Calculated properties

compound	space group	functional	result
bcc Pt	-	DFT (PBEsol)	volume of the unit cell (2 atoms) 30.30 Å³
tetragonal CaLaAlO4	I4mm	r2SCAN meta-GGA	volume of the unit cell 169.0 Å³; number of atoms in the cell 14